Computed values

According to r²SCAN, ordered MgSe0.5S0.5(10-14) (R-3m) has a specific surface energy of 0.43 J/m^2.